Simulation summary

AlGa$_2$P$_2$As (I$\bar{4}$m2, no. 119)
functional: WC
frequency of the lowest Γ-point optical mode (negative values denote imaginary frequencies): 79.97 cm-1

PtRu$_3$Sc$_4$ (R$\bar{3}$m, no. 166)
functional: r2SCAN meta-GGA
reflectance dip wavelength: 440 nm
reflectivity at the dip wavelength: 36 %

MoN$_2$ (P$\bar{6}$m2, no. 187), Br-for-N substitution
functional: the study of a defect (r2SCAN, against HSE06's band edges)
mid-gap defect formation energy in the most favourable chemical-potential limit: 9.36 eV

Mn$_7$P$_4$ (P$\bar{6}$m2, no. 187), neutral C interstitial, 33-atom supercell, P-rich conditions
functional: DFT (PBEsol)
formation energy E$_f$: 1.64 eV

Al$_4$NPBi$_2$ (Pm, no. 6)
functional: DFT-LDA
remark: doubtful: it includes the strain energy of another functional's geometry
formation energy per atom: -0.27 eV atom⁻¹

2H-SiC, carriers: both
functional: PBEsol, with HSE06's band energies
electron mobility μ$_e$ along the most favorable axis, from full electron–phonon matrix elements: 2300 cm² V⁻¹ s⁻¹
in-plane (basal) mobility of electrons in a uniaxial crystal: 1400 cm² V⁻¹ s⁻¹
c-axis electron mobility (tetragonal, trigonal or hexagonal): 2300 cm² V⁻¹ s⁻¹
μ(m*$_{DOS}$/m$_0$)^(3/2) for electrons: 710 cm² V⁻¹ s⁻¹
momentum relaxation time τ$_m$ of electrons: 340 fs
n-type Seebeck coefficient magnitude predicted by that model for 10¹⁸ carriers/cm³: 370 μV/K

Ca$_5$SrO$_6$ (C2/m, no. 12), O interstitial
functional: r2SCAN with HSE06 band edges
ZPL position for hole capture by a center of charge -2: 3.09 eV
relaxation energy E$_{rel}$ (hole capture, initial charge -2): 1.30 eV
⟨ħω⟩ (h⁺ capture, initial q = -2): 47 meV
lower-bound estimate of the Huang–Rhys parameter S for hole trapping in charge state -2: 27.8
classical barrier for nonradiative hole capture in charge state -2: 0.62 eV
vertical emission energy for radiative hole capture by the -2 state: 1.79 eV

HfRuCoAl (F-43m), Zn substituting for Al, 1 in 8
functional: HSE06 hybrid DFT
N(E) within ~0.4 eV of E$_F$: 0.223 states/eV per atom

Cd$_2$SiS$_4$ (I$\bar{4}$, no. 82)
functional: r2SCAN+rVV10
ρ: 3.99 g/cm³
energy relative to competing phases: 19 meV/atom
atomisation energy per atom: 3.60 eV atom⁻¹

BeZn$_3$Te$_4$ (210) (P$\bar{4}$3m, no. 215), terminated by half a layer of Zn, with Te, Zn (out of ZnBe) and Te beneath, from the bulk band edges
functional: HSE06 hybrid DFT
CBM depth below vacuum: 2.44 eV

Al5C3N (P63/mmc)
functional: r2SCAN+SOC
Seebeck coefficient at zero doping and T = 900 K: -727 μV/K

orthorhombic Ta$_3$N$_5$ (001) covered by fcc Pt (100), fit 3
functional: r2SCAN+rVV10 with HSE06 band edges
remark: this method failed a lab check: a barrier's change between two metals on one substrate
barrier height Φ$_{Bn}$: 0.848 eV
barrier height Φ$_{Bp}$: 1.39 eV